With r²SCAN+U+rVV10, we obtain for VMoO5 (P4/n) (at 600 K) a median v_g of heat-carrying phonons along the direction of lowest κ of 1.8 km/s and a median relaxation time of heat-carrying phonons along the lowest-κ direction of 1.6 ps.